First-principles data

Q: What does r²SCAN give for BaMg<sub>2</sub>FeH<sub>8</sub> (P-3m1) (temp. 300 K)?
A: The lattice thermal conductivity (a) is 6.3 W/(m K) and the lattice thermal conductivity (b) is 6.3 W/(m K).